r2SCAN+U+rVV10 predicts that the potassium sodium cobalt chloride KNaCoCl$_4$ in P2$_1$/m, #11 has a quadrupole coupling size (Na) of 1.08 MHz, a highest NQR line (Na) of 0.618 MHz, a field gradient Vzz (Co) of -1.71 ×10²¹ V/m², a field gradient's asymmetry (Co) of 0.87, a quadrupole coupling size (Co) of 17.4 MHz and a highest NQR line (Co) of 3.43 MHz.
r2SCAN+rVV10 predicts that ordered BiSI$_{0.5}$Cl$_{0.5}$ in Pmm2, #25 has a quadrupole coupling size (Cl) of 16.6 MHz and a highest NQR line (Cl) of 8.50 MHz.